DFT results

Formula; Symmetry; Case; Theory; Remark; Result
tetragonal VNb₉O₂₅; I4̄, tetragonal; electron transport; HSE06+SOC; -; "absolute Seebeck coefficient S(T = 600 K) at doping level N = 1e+18 cm⁻³ -634 μV K⁻¹; absolute Seebeck coefficient S(T = 600 K) at doping level N = 1e+19 cm⁻³ -435 μV K⁻¹; absolute Seebeck coefficient S(T = 600 K) at doping level N = 1e+20 cm⁻³ -237 μV K⁻¹; absolute Seebeck coefficient S(T = 600 K) at doping level N = 1e+21 cm⁻³ -64 μV K⁻¹"
tetragonal ZrSiTe; P4/nmm, tetragonal; hole transport; r2SCAN+SOC; The undoped crystal's own electrons and holes change the coefficient by 10 μV/K or more up to 10²¹ per cm³ at 300 K, up to 10²¹ at 600 K and up to 10²¹ at 900 K, and the second set's often at heavier doping and lower temperature too. Those values, of which some even have their sign reversed, hang on the overlap, and on giving electrons and holes the same relaxation time. r2SCAN can close a real gap. HSE06 gives these bands no gap; absolute Seebeck coefficient S(T = 600 K) at doping level N = 1e+20 cm⁻³ -9 μV K⁻¹